Simulation summary

BaAgF6 (R-3m) was studied in hybrid DFT (HSE06), where its cell volume V (hexagonal axes) equals 361.4 Å³ and its number of atoms in the cell equals 24. ZrVMo intermetallic (No. 74) was studied in DFT (PBE), where its conventional cell volume equals 209.4 Å³ and its number of atoms in the cell equals 12. cubic CsF3Pb (No. 221) was studied in DFT (PBE), where its unit cell volume (Z = 1) equals 115.7 Å³. Pt7Sn intermetallic (No. 225) was studied in PET-OMat-S (machine-learned potential), where its unit cell volume (Z = 4) equals 516.0 Å³. potassium beryllium phosphide (K4BeP2) (No. 166) was studied in PET-OMAD-S (machine-learned potential), where its unit cell volume (hexagonal axes, Z = 3) equals 656.7 Å³ and its volume per atom equals 31.27 Å³. Within r2SCAN+rVV10, F12ILiO4Zn6 (No. 47) is found to have a conventional cell volume (24 atoms) of 271.9 Å³ and a volume per atom of 11.33 Å³. Within DFT (PBEsol), ordered Mg0.5Zn0.5F2 (No. 113) is found to have a unit cell volume (12 atoms) of 137.4 Å³. Within HSE06+D3(BJ), Hf3Se2 (I4/mmm) is found to have a volume of the unit cell of 197.3 Å³ and a number of formula units Z of 2. Within DFT (PBE), ruthenium platinum sulfide (RuPtS4) (No. 65) is found to have a conventional cell volume (Z = 2) of 219.2 Å³. Within DFT (r2SCAN), TiRhPtAl intermetallic (No. 119) is found to have a conventional cell volume of 115.7 Å³, a number of atoms in the cell of 8 and a volume per atom of 14.46 Å³. Within DFT (PBE), Al4SbAs3 (I-42m) is found to have a unit cell volume (16 atoms) of 401.4 Å³ and a volume per atom of 25.09 Å³. Within DFT (PBEsol), Br3IK2Pt (No. 38) is found to have a unit-cell volume of 487.9 Å³ and a number of atoms in the cell of 14. Within DFT (PBEsol), rubidium sodium copper bromide (RbNaCuBr4) (No. 119) is found to have a unit-cell volume of 495.4 Å³ and a number of formula units Z of 2. mercury chromium selenide (HgCr4Se8) (No. 216) was studied in DFT (r2SCAN), where its unit cell volume (52 atoms) equals 1171 Å³. CsFe2As2 (I4/mmm) was studied in DFT (r2SCAN), where its unit cell volume equals 243.2 Å³ and its number of formula units Z equals 2. Within DFT (r2SCAN), LuAlC (Cmcm) is found to have a unit cell volume (12 atoms) of 184.0 Å³. Within DFT (LDA), strontium hafnium zirconium oxide (Sr2HfZrO6) (No. 123) is found to have a volume of the unit cell (10 atoms) of 136.0 Å³. W8Ru6CoNi intermetallic (No. 65) was studied in SevenNet-l3i5 (machine-learned potential), where its unit cell volume (32 atoms) equals 469.2 Å³. L12 AuCu3 (Pm-3m) was studied in OFR2, where its volume of the unit cell equals 51.32 Å³, its number of formula units Z equals 1 and its volume per atom equals 12.83 Å³. Within DFT (PBEsol), aluminum indium gallium oxide (Al2InGaO6) (No. 146) is found to have a unit-cell volume (hexagonal axes) of 294.7 Å³ and a number of formula units Z of 3. Within r2SCAN+rVV10, gold ruthenium fluoride (AuRuF7) (No. 14) is found to have a unit cell volume of 513.7 Å³ and a number of atoms in the cell of 36. CrNi6Si (P4/mmm) was studied in MACE-MPA-0 (machine-learned potential), where its unit cell volume equals 87.91 Å³ and its number of atoms in the cell equals 8. Within vdW-DF-C09, Bi4GeSe8Sn (No. 12) is found to have a volume of the conventional unit cell (28 atoms) of 766.1 Å³. Gd8O32RhTa7 (No. 5) was studied in DFT (r2SCAN), where its conventional cell volume equals 1212 Å³, its number of atoms in the cell equals 96 and its volume per atom equals 12.63 Å³.